Ti3PtS8 [No. 166]; TASK; calculated energy band gap 0.54 eV